First-principles data

dielectric-dependent PBE0 gives amorphous Zr0.8Hf0.2O2 on GaN (remark: a learned potential made the glass) a computed band gap of the dielectric of 5.525 eV.
HSE06 gives the Co6 Si6 Ti1 (10-11) surface in P6/mmm (3.6 Å thick film) an electronic density of states near the Fermi level (within about 0.2 eV) of 0.173 states/eV per atom, a spin polarization near E_F of 77.18 % and a highest spin moment of any atom of 1.879 μB.
PBEsol predicts that Al1 As3 In2 in C222₁ has a hole effective mass (harmonic mean over directions) of 0.078 mₑ, a G_H of 30.51 GPa, a VRH Young's modulus of 78.42 GPa, a ν (Hill average) of 0.285 and an estimated Vickers hardness (empirical correlation) of 4.607 GPa.
r2SCAN gives isoferroplatinum (FePt₃) an average linear thermal expansion coefficient at 300 K of 9.9 10⁻⁶/K, a linear thermal expansivity α averaged over the range 300–1000 K of 10.2 10⁻⁶/K, a mean linear CTE at 300 K (full QHA) of 10.6 10⁻⁶/K, an electronic contribution to the thermal expansion coefficient of 0.1 10⁻⁶/K, an average Gruneisen parameter at 300 K of 2.63 and a thermal pressure coefficient at 300 K of 7.3 MPa/K.
r²SCAN+U and HSE06 predicts that Al1 Cr1 F6 In1 in C2 has a wavenumber of the highest-lying longitudinal polar phonon of 658 1/cm.
r2SCAN gives Mn2Pt5Cu in I4/mmm a N(E_F) with SOC of 0.48 per eV per atom and an atomization energy per atom with SOC of 4.99 eV atom⁻¹.
r2SCAN predicts that Pt2 Ta5 V1 in P-4m2 has an absolute local spin moment on V including SOC of 1.11 μB and a total spin magnetic moment with spin-orbit coupling of 1.02 μB per formula unit.
r2SCAN gives Mn12 Nb1 in I-4m2 a density of states at the Fermi level of 0.38 per eV per atom.
r²SCAN+rVV10 predicts that the (011) surface of Ag2ZnAlF7 in Imma (remark: from the mean of two faces 0.5 eV apart) has a surface semi-local DFT electron affinity (EA) of 5.36 eV and a surface ionization potential (semilocal DFT) of 7.52 eV.
r2SCAN predicts that O6 Ti1 Zr2 in P4₂/mnm has a phonon frequency ω of the mode with the highest Raman intensity of 591 1/cm, an area % of the strongest Raman peak of 36, a scattering efficiency of the strongest Raman line of 440 ×10⁻⁹ per cm per sr, a differential Raman cross section per unit volume summed over all lines of 1200 ×10⁻⁹ per cm per sr and an average electronic dielectric constant of 5.34.
r2SCAN predicts that Cr3 La2 Si4 in P2₁/c has a ΔE_f of -0.35 eV atom⁻¹.
HSE06 gives ordered ScPtSb₀.₅As₀.₅ in Pm a computed electronic band gap of 0.42 eV.